## monoclinic IrP2 (iridium diphosphide) (space group No. 14), temp. 600 K
DFT (r2SCAN) results
wavenumber below which vibrational modes carry 50% of the heat current: 83 cm^-1
wavenumber below which vibrational modes carry 90% of the heat current: 138 cm^-1

## monoclinic Zn2GeF8 (space group No. 12), temp. 300 K
DFT (r2SCAN) results
wavenumber below which vibrational modes carry 50% of the heat current: 53 cm^-1
wavenumber below which vibrational modes carry 90% of the heat current: 186 cm^-1

## orthorhombic TiCrAgS4 (space group No. 24), temp. 300 K
DFT (r2SCAN) results
wavenumber below which vibrational modes carry 50% of the heat current: 41 cm^-1
wavenumber below which vibrational modes carry 90% of the heat current: 144 cm^-1

## monoclinic Th2NaK3O6 (space group No. 15), temp. 300 K
DFT (r2SCAN) results
wavenumber below which vibrational modes carry 50% of the heat current: 47 cm^-1
wavenumber below which vibrational modes carry 90% of the heat current: 184 cm^-1